First-principles data

| Compound | Symmetry | Method | Result |
|---|---|---|---|
| RhIr3 | No. 139 | r2SCAN meta-GGA | ε_2 at 0.5 eV excluding the intraband (Drude) term 133; ε_2 at 0.75 eV excluding the intraband (Drude) term 73; ε_2 at 1 eV excluding the intraband (Drude) term 51; ε_2 at 1.25 eV excluding the intraband (Drude) term 42; ε_2 at 1.5 eV excluding the intraband (Drude) term 40; ε_2 at 2 eV excluding the intraband (Drude) term 36 |
| Ir4Ag2B3 | No. 38 | r2SCAN meta-GGA | ε_2 at 3 eV excluding the intraband (Drude) term 17; ε_2 at 5 eV excluding the intraband (Drude) term 9.0 |
| Ta4AlC2S | P-6m2 | r2SCAN meta-GGA | ε_2 at 0.5 eV excluding the intraband (Drude) term 77; ε_2 at 0.75 eV excluding the intraband (Drude) term 53; ε_2 at 1 eV excluding the intraband (Drude) term 47; ε_2 at 1.25 eV excluding the intraband (Drude) term 34; ε_2 at 1.5 eV excluding the intraband (Drude) term 26; ε_2 at 2 eV excluding the intraband (Drude) term 19 |
| TiIrGe | No. 190 | r2SCAN meta-GGA | ε_2 at 3 eV excluding the intraband (Drude) term 24; ε_2 at 5 eV excluding the intraband (Drude) term 13 |
| Y4Te3 | I-43d | r²SCAN+rVV10 | ε_2 at 3 eV excluding the intraband (Drude) term 6.2; ε_2 at 5 eV excluding the intraband (Drude) term 7.6 |
| NiPdPt2 | R-3m | r2SCAN meta-GGA | ε_2 at 3 eV excluding the intraband (Drude) term 12; ε_2 at 5 eV excluding the intraband (Drude) term 4.7 |
| TaNb4Al | No. 12 | r2SCAN meta-GGA | ε_2 at 0.5 eV excluding the intraband (Drude) term 104; ε_2 at 0.75 eV excluding the intraband (Drude) term 76; ε_2 at 1 eV excluding the intraband (Drude) term 49; ε_2 at 1.25 eV excluding the intraband (Drude) term 43; ε_2 at 1.5 eV excluding the intraband (Drude) term 39; ε_2 at 2 eV excluding the intraband (Drude) term 27 |
| Cs2Hg2SnCl4 | No. 139 | r²SCAN+rVV10 | ε_2 at 0.5 eV excluding the intraband (Drude) term 7.5; ε_2 at 0.75 eV excluding the intraband (Drude) term 1.2; ε_2 at 1 eV excluding the intraband (Drude) term 0.33; ε_2 at 1.25 eV excluding the intraband (Drude) term 0.12; ε_2 at 1.5 eV excluding the intraband (Drude) term 0.05; ε_2 at 2 eV excluding the intraband (Drude) term 0.01 |
| NbGa | No. 63 | r2SCAN meta-GGA | ε_2 at 0.5 eV excluding the intraband (Drude) term 57; ε_2 at 0.75 eV excluding the intraband (Drude) term 46; ε_2 at 1 eV excluding the intraband (Drude) term 36; ε_2 at 1.25 eV excluding the intraband (Drude) term 29; ε_2 at 1.5 eV excluding the intraband (Drude) term 25; ε_2 at 2 eV excluding the intraband (Drude) term 20 |
| SmIrIn | No. 189 | r2SCAN meta-GGA | ε_2 at 3 eV excluding the intraband (Drude) term 18; ε_2 at 5 eV excluding the intraband (Drude) term 8.2 |
| Sr3Mg2Zn4 | C2/m | r2SCAN meta-GGA | ε_2 at 3 eV excluding the intraband (Drude) term 4.2; ε_2 at 5 eV excluding the intraband (Drude) term 3.0 |
| Ba2ZnOsO6 | Fm-3m | r2SCAN meta-GGA | ε_2 at 3 eV excluding the intraband (Drude) term 5.2; ε_2 at 5 eV excluding the intraband (Drude) term 0.63 |
| TiMnAl2 | No. 123 | r2SCAN meta-GGA | ε_2 at 3 eV excluding the intraband (Drude) term 12; ε_2 at 5 eV excluding the intraband (Drude) term 8.4 |
| MgPd2Ga4 | No. 136 | r2SCAN meta-GGA | ε_2 at 0.5 eV excluding the intraband (Drude) term 66; ε_2 at 0.75 eV excluding the intraband (Drude) term 50; ε_2 at 1 eV excluding the intraband (Drude) term 41; ε_2 at 1.25 eV excluding the intraband (Drude) term 35; ε_2 at 1.5 eV excluding the intraband (Drude) term 31; ε_2 at 2 eV excluding the intraband (Drude) term 34 |
| NiRh6Pt | No. 123 | r2SCAN meta-GGA | ε_2 at 3 eV excluding the intraband (Drude) term 16; ε_2 at 5 eV excluding the intraband (Drude) term 4.3 |
| NpNiSi3 | I4mm | r2SCAN meta-GGA | ε_2 at 0.5 eV excluding the intraband (Drude) term 42; ε_2 at 0.75 eV excluding the intraband (Drude) term 39; ε_2 at 1 eV excluding the intraband (Drude) term 33; ε_2 at 1.25 eV excluding the intraband (Drude) term 29; ε_2 at 1.5 eV excluding the intraband (Drude) term 26; ε_2 at 2 eV excluding the intraband (Drude) term 25 |